DFT results

Ta2ReB3 [No. 63] by PBE -> conventional cell volume (Z = 4) 261.1 Å³